SiYAlON glass (15.3 at.% Si, 14.2 at.% Y, 9.8 at.% Al, 48.5 at.% O and 12.1 at.% N)
functional: r2SCAN+rVV10
remark: a learned potential made the glass
density: 3.81 g/cm³